First-principles data

Formula & Symmetry & Functional & Result \\
\hline
Mg2HgZn5Se8 & P3m1 & SG4 & cell volume V 384.3 Å³; number of formula units Z 1 \\
MoSb & Pm3̄m, cubic & revPBE & cell volume V (2 atoms) 37.95 Å³; volume per atom 18.98 Å³ \\
Hf₂VPt & P4/mmm, tetragonal & DFT (LDA) & cell volume V 67.11 Å³; number of atoms in the cell 4 \\
HfSi & Cmmm, orthorhombic & DFT-PBE & cell volume V (4 atoms) 71.25 Å³ \\
spinel ZnCr2S4 & Fd-3m & DFT-PBE & cell volume V (56 atoms) 1010 Å³ \\
ScInN₂ & P4/mmm, tetragonal & DFT (r2SCAN) & cell volume V 48.19 Å³; number of formula units Z 1; volume per atom 12.05 Å³ \\
PtIn₂SnO₆ & R3, rhombohedral & hybrid DFT (HSE06) & cell volume V (hexagonal axes, 30 atoms) 381.3 Å³ \\
RbKZn₂F₆ & Fm3̄m, cubic & DFT-PBEsol & cell volume V 543.1 Å³; number of formula units Z 4 \\
Mn₂Ir & Fd3̄m, cubic & BEEF-vdW & cell volume V (Z = 8) 292.3 Å³ \\
Re2P & Pnma & DFT-PBEsol & cell volume V (12 atoms) 161.8 Å³; volume per atom 13.48 Å³ \\
LaOsAl₄ & Pmma, orthorhombic & DFT (r2SCAN) & cell volume V 232.7 Å³; number of formula units Z 2 \\
Mo₅RhAl₂ & P4̄m2, tetragonal & DFT (r2SCAN) & cell volume V 120.2 Å³; number of atoms in the cell 8 \\
Tl2Hf2O5 & C2/m & hybrid DFT (HSE06) & cell volume V (Z = 2) 352.3 Å³ \\
CeSe₂Cl₂ & C2/m, monoclinic & r2SCAN+rVV10 & cell volume V (Z = 4) 565.0 Å³ \\
CdI2-type CoBr₂ & - & DFT (LDA) & cell volume V 60.69 Å³; number of formula units Z 1; volume per atom 20.23 Å³ \\
CsReCl₄ & Ama2, orthorhombic & r2SCAN+rVV10 & cell volume V 2076 Å³; number of formula units Z 12 \\